Cd2Si2AsP3 (C2)
functional: r²SCAN
bulk modulus at 0 K: 78 GPa
bulk modulus at 300 K: 77 GPa
heat capacity at constant pressure at 300 K: 173.6 J/(mol K)
specific heat at 300 K: 0.387 J/(g K)